DFT results

## monoclinic HfO2, calcium–sulfur defect pair (Ca_Hf–S_O)
HSE06 results
remark: Ca_Hf–S_O(+4) may not be converged
net spin moment (charge +4): 0 μB

## monoclinic ZrO2, nitrogen–scandium defect pair (N_O–Sc_Zr)
HSE06 results
net spin moment (charge +1): 1 μB
net spin moment (charge -2): 0 μB

## HfSiO4 (space group I4_1/amd), nitrogen–vacancy defect pair (N_O–v_O)
HSE06 results
remark: the host may rearrange around N_O–v_O(+6); N_O–v_O(+6) may not be converged
net spin moment (charge +6): 1 μB

## 4H-SiC (space group P6_3mc), complex of fluorine on the carbon site and vanadium on the silicon site
HSE06 results
net spin moment (charge +3): 1 μB
net spin moment (charge +2): 2 μB
net spin moment (charge 0): 2 μB
net spin moment (charge -1): 3 μB

## wurtzite GaN (space group P63mc), Sc on Ga's site next to interstitial Ga
HSE06 results
remark: Sc_Ga–Ga_i(+1) has rearranged away from the named sites
net spin moment (charge +1): 0 μB

## quartz (SiO2) (space group P3_221), sulfur–copper defect pair (S_O–Cu_i)
HSE06 results
remark: S_O–Cu_i(+2) is lower with its parts further apart
net spin moment (charge +2): 1 μB